[SevenNet-l3i5 (machine-learned potential)] dicalcium magnesium disilicate (P-42_1m, No. 113): volume of the unit cell = 315.9 Å³, number of formula units Z = 2, volume per atom = 13.16 Å³
[PBEsol] CoAlGe (P4_2/mmc, No. 131): volume of the unit cell (6 atoms) = 86.13 Å³